{"formula": "tetragonal FeCuSb", "sg": "P4/nmm, No. 129", "xc": "DFT (r2SCAN)", "intraband plasma frequency [eV]": 5.09, "root mean square (RMS) electron velocity on the Fermi surface [×10⁵ m/s]": 6.39, "resistivity–mean free path product (ρλ) [×10⁻¹⁶ Ω m²]": 14.2, "smallest intraband plasma frequency [eV]": 3.96, "highest plasma frequency ωp in any direction [eV]": 5.57, "resistivity × MFP along the best axis [×10⁻¹⁶ Ω m²]": 11.6}
{"formula": "hexagonal Ca2Pt", "sg": "P-62m, No. 189", "xc": "DFT (r2SCAN)", "intraband plasma frequency [eV]": 2.40, "root mean square (RMS) electron velocity on the Fermi surface [×10⁵ m/s]": 3.86, "resistivity–mean free path product (ρλ) [×10⁻¹⁶ Ω m²]": 35.8, "smallest intraband plasma frequency [eV]": 2.36, "highest plasma frequency ωp in any direction [eV]": 2.46, "resistivity × MFP along the best axis [×10⁻¹⁶ Ω m²]": 33.4}
{"formula": "orthorhombic Ba3AgGa2", "sg": "Cmmm, No. 65", "xc": "DFT (r2SCAN)", "intraband plasma frequency [eV]": 3.58, "root mean square (RMS) electron velocity on the Fermi surface [×10⁵ m/s]": 5.81, "resistivity–mean free path product (ρλ) [×10⁻¹⁶ Ω m²]": 23.0, "smallest intraband plasma frequency [eV]": 2.70, "highest plasma frequency ωp in any direction [eV]": 4.18, "resistivity × MFP along the best axis [×10⁻¹⁶ Ω m²]": 16.5}
{"formula": "rhombohedral Sc4Pt3Cu", "sg": "R-3m, No. 166", "xc": "DFT (r2SCAN)", "intraband plasma frequency [eV]": 4.65, "root mean square (RMS) electron velocity on the Fermi surface [×10⁵ m/s]": 5.18, "resistivity–mean free path product (ρλ) [×10⁻¹⁶ Ω m²]": 12.6, "smallest intraband plasma frequency [eV]": 4.64, "highest plasma frequency ωp in any direction [eV]": 4.65, "resistivity × MFP along the best axis [×10⁻¹⁶ Ω m²]": 12.5}
{"formula": "tetragonal In2Ga2Al", "sg": "P4/mbm, No. 127", "xc": "DFT (r2SCAN)", "intraband plasma frequency [eV]": 8.28, "root mean square (RMS) electron velocity on the Fermi surface [×10⁵ m/s]": 11.5, "resistivity–mean free path product (ρλ) [×10⁻¹⁶ Ω m²]": 8.80, "smallest intraband plasma frequency [eV]": 8.09, "highest plasma frequency ωp in any direction [eV]": 8.64, "resistivity × MFP along the best axis [×10⁻¹⁶ Ω m²]": 8.27}
{"formula": "MgSc4S5", "sg": "I4/m", "xc": "DFT (r2SCAN)", "intraband plasma frequency [eV]": 4.43, "root mean square (RMS) electron velocity on the Fermi surface [×10⁵ m/s]": 5.46, "resistivity–mean free path product (ρλ) [×10⁻¹⁶ Ω m²]": 14.8, "smallest intraband plasma frequency [eV]": 3.86, "highest plasma frequency ωp in any direction [eV]": 5.39, "resistivity × MFP along the best axis [×10⁻¹⁶ Ω m²]": 10.9}
{"formula": "tetragonal LaRhCuGaSn", "sg": "P4/nmm, No. 129", "xc": "DFT (r2SCAN)", "intraband plasma frequency [eV]": 3.36, "root mean square (RMS) electron velocity on the Fermi surface [×10⁵ m/s]": 4.53, "resistivity–mean free path product (ρλ) [×10⁻¹⁶ Ω m²]": 21.4, "smallest intraband plasma frequency [eV]": 2.46, "highest plasma frequency ωp in any direction [eV]": 3.73, "resistivity × MFP along the best axis [×10⁻¹⁶ Ω m²]": 18.0}
{"formula": "monoclinic Zr2Ti4Cu3N3", "sg": "C2/c, No. 15", "xc": "DFT (r2SCAN)", "intraband plasma frequency [eV]": 3.10, "root mean square (RMS) electron velocity on the Fermi surface [×10⁵ m/s]": 2.78, "resistivity–mean free path product (ρλ) [×10⁻¹⁶ Ω m²]": 15.1, "smallest intraband plasma frequency [eV]": 2.07, "highest plasma frequency ωp in any direction [eV]": 3.66, "resistivity × MFP along the best axis [×10⁻¹⁶ Ω m²]": 11.2}
{"formula": "rhombohedral Hf2GeSb", "sg": "R3m, No. 160", "xc": "DFT (r2SCAN)", "intraband plasma frequency [eV]": 3.28, "root mean square (RMS) electron velocity on the Fermi surface [×10⁵ m/s]": 4.24, "resistivity–mean free path product (ρλ) [×10⁻¹⁶ Ω m²]": 19.9, "smallest intraband plasma frequency [eV]": 2.12, "highest plasma frequency ωp in any direction [eV]": 3.73, "resistivity × MFP along the best axis [×10⁻¹⁶ Ω m²]": 15.7}
{"formula": "tetragonal Y4AgIn3", "sg": "P4/mmm, No. 123", "xc": "DFT (r2SCAN)", "intraband plasma frequency [eV]": 3.11, "root mean square (RMS) electron velocity on the Fermi surface [×10⁵ m/s]": 4.06, "resistivity–mean free path product (ρλ) [×10⁻¹⁶ Ω m²]": 23.9, "smallest intraband plasma frequency [eV]": 2.80, "highest plasma frequency ωp in any direction [eV]": 3.24, "resistivity × MFP along the best axis [×10⁻¹⁶ Ω m²]": 23.6}
{"formula": "monoclinic YSn3S6", "sg": "P21/m, No. 11", "xc": "DFT (r2SCAN)", "intraband plasma frequency [eV]": 1.35, "root mean square (RMS) electron velocity on the Fermi surface [×10⁵ m/s]": 2.41, "resistivity–mean free path product (ρλ) [×10⁻¹⁶ Ω m²]": 69.4, "smallest intraband plasma frequency [eV]": 0.69, "highest plasma frequency ωp in any direction [eV]": 1.96, "resistivity × MFP along the best axis [×10⁻¹⁶ Ω m²]": 33.7}
{"formula": "hexagonal SrZnGe", "sg": "P63/mmc, No. 194", "xc": "DFT (r2SCAN)", "intraband plasma frequency [eV]": 1.39, "root mean square (RMS) electron velocity on the Fermi surface [×10⁵ m/s]": 3.46, "resistivity–mean free path product (ρλ) [×10⁻¹⁶ Ω m²]": 112, "smallest intraband plasma frequency [eV]": 0.74, "highest plasma frequency ωp in any direction [eV]": 1.62, "resistivity × MFP along the best axis [×10⁻¹⁶ Ω m²]": 85.9}
{"formula": "BaSr2Ni", "sg": "Pnna", "xc": "DFT (r2SCAN)", "intraband plasma frequency [eV]": 1.35, "root mean square (RMS) electron velocity on the Fermi surface [×10⁵ m/s]": 2.67, "resistivity–mean free path product (ρλ) [×10⁻¹⁶ Ω m²]": 77.7, "smallest intraband plasma frequency [eV]": 1.14, "highest plasma frequency ωp in any direction [eV]": 1.52, "resistivity × MFP along the best axis [×10⁻¹⁶ Ω m²]": 57.8}
{"formula": "orthorhombic Ni3Au5", "sg": "Cmmm, No. 65", "xc": "DFT (r2SCAN)", "intraband plasma frequency [eV]": 3.55, "root mean square (RMS) electron velocity on the Fermi surface [×10⁵ m/s]": 3.36, "resistivity–mean free path product (ρλ) [×10⁻¹⁶ Ω m²]": 14.6, "smallest intraband plasma frequency [eV]": 3.26, "highest plasma frequency ωp in any direction [eV]": 3.93, "resistivity × MFP along the best axis [×10⁻¹⁶ Ω m²]": 12.5}
{"formula": "CaAg8Te6", "sg": "R-3", "xc": "r2SCAN+rVV10", "intraband plasma frequency [eV]": 2.42, "root mean square (RMS) electron velocity on the Fermi surface [×10⁵ m/s]": 3.39, "resistivity–mean free path product (ρλ) [×10⁻¹⁶ Ω m²]": 30.6, "smallest intraband plasma frequency [eV]": 2.36, "highest plasma frequency ωp in any direction [eV]": 2.45, "resistivity × MFP along the best axis [×10⁻¹⁶ Ω m²]": 29.7}
{"formula": "orthorhombic Ir2TaSi", "sg": "Cmcm, No. 63", "xc": "DFT (r2SCAN)", "intraband plasma frequency [eV]": 3.73, "root mean square (RMS) electron velocity on the Fermi surface [×10⁵ m/s]": 4.73, "resistivity–mean free path product (ρλ) [×10⁻¹⁶ Ω m²]": 18.6, "smallest intraband plasma frequency [eV]": 2.87, "highest plasma frequency ωp in any direction [eV]": 4.85, "resistivity × MFP along the best axis [×10⁻¹⁶ Ω m²]": 12.5}
{"formula": "cubic DyCu4Au", "sg": "F-43m, No. 216", "xc": "DFT (r2SCAN)", "intraband plasma frequency [eV]": 3.43, "root mean square (RMS) electron velocity on the Fermi surface [×10⁵ m/s]": 3.56, "resistivity–mean free path product (ρλ) [×10⁻¹⁶ Ω m²]": 18.0}
{"formula": "TiVCr", "sg": "Cmcm", "xc": "DFT (r2SCAN)", "intraband plasma frequency [eV]": 3.54, "root mean square (RMS) electron velocity on the Fermi surface [×10⁵ m/s]": 2.51, "resistivity–mean free path product (ρλ) [×10⁻¹⁶ Ω m²]": 10.7, "smallest intraband plasma frequency [eV]": 2.40, "highest plasma frequency ωp in any direction [eV]": 4.39, "resistivity × MFP along the best axis [×10⁻¹⁶ Ω m²]": 6.64}
{"formula": "orthorhombic YIrH5", "sg": "Immm, No. 71", "xc": "DFT (r2SCAN)", "intraband plasma frequency [eV]": 3.99, "root mean square (RMS) electron velocity on the Fermi surface [×10⁵ m/s]": 9.58, "resistivity–mean free path product (ρλ) [×10⁻¹⁶ Ω m²]": 30.1, "smallest intraband plasma frequency [eV]": 0.77, "highest plasma frequency ωp in any direction [eV]": 6.80, "resistivity × MFP along the best axis [×10⁻¹⁶ Ω m²]": 10.3}
{"formula": "orthorhombic GdY2Mg3Ru2Pt", "sg": "Amm2, No. 38", "xc": "DFT (r2SCAN)", "intraband plasma frequency [eV]": 2.39, "root mean square (RMS) electron velocity on the Fermi surface [×10⁵ m/s]": 4.01, "resistivity–mean free path product (ρλ) [×10⁻¹⁶ Ω m²]": 39.3, "smallest intraband plasma frequency [eV]": 1.57, "highest plasma frequency ωp in any direction [eV]": 3.38, "resistivity × MFP along the best axis [×10⁻¹⁶ Ω m²]": 21.9}
{"formula": "cubic YAu5", "sg": "F-43m, No. 216", "xc": "DFT (r2SCAN)", "intraband plasma frequency [eV]": 3.68, "root mean square (RMS) electron velocity on the Fermi surface [×10⁵ m/s]": 4.71, "resistivity–mean free path product (ρλ) [×10⁻¹⁶ Ω m²]": 19.3}
{"formula": "monoclinic Y4Sb2PTe", "sg": "P2/m, No. 10", "xc": "r2SCAN+rVV10", "intraband plasma frequency [eV]": 3.61, "root mean square (RMS) electron velocity on the Fermi surface [×10⁵ m/s]": 7.62, "resistivity–mean free path product (ρλ) [×10⁻¹⁶ Ω m²]": 28.9, "smallest intraband plasma frequency [eV]": 3.50, "highest plasma frequency ωp in any direction [eV]": 3.67, "resistivity × MFP along the best axis [×10⁻¹⁶ Ω m²]": 28.2}
{"formula": "tetragonal Sc2MgMn", "sg": "P4/mmm, No. 123", "xc": "DFT (r2SCAN)", "intraband plasma frequency [eV]": 3.62, "root mean square (RMS) electron velocity on the Fermi surface [×10⁵ m/s]": 3.37, "resistivity–mean free path product (ρλ) [×10⁻¹⁶ Ω m²]": 15.4, "smallest intraband plasma frequency [eV]": 3.20, "highest plasma frequency ωp in any direction [eV]": 3.82, "resistivity × MFP along the best axis [×10⁻¹⁶ Ω m²]": 15.3}
{"formula": "hexagonal EuCuAs", "sg": "P63/mmc, No. 194", "xc": "DFT (r2SCAN)", "intraband plasma frequency [eV]": 1.54, "root mean square (RMS) electron velocity on the Fermi surface [×10⁵ m/s]": 2.65, "resistivity–mean free path product (ρλ) [×10⁻¹⁶ Ω m²]": 58.2, "smallest intraband plasma frequency [eV]": 0.97, "highest plasma frequency ωp in any direction [eV]": 1.75, "resistivity × MFP along the best axis [×10⁻¹⁶ Ω m²]": 46.1}